Simulation summary

4H-tin(IV) sulfide | CHGNet 0.3.0+D3(BJ) (machine-learned potential) | cell volume (6 atoms) 134.9 Å³